1. Ga4NiPt (space group No. 123): r2SCAN meta-GGA elastic constant (C11) 172 GPa, elastic constant (C12) 90.2 GPa, elastic constant (C13) 115 GPa, elastic constant (C33) 171 GPa, elastic constant (C44) 43.5 GPa, elastic constant (C66) 28.4 GPa
2. NiRhY4 (space group No. 15): r2SCAN meta-GGA (remark: elastically unstable) elastic constant (C44) 8.1 GPa, elastic constant (C55) 19.3 GPa, elastic constant (C66) -1.6 GPa, elastic constant (C15) 3.1 GPa, elastic constant (C25) 8.6 GPa, elastic constant (C35) 0.2 GPa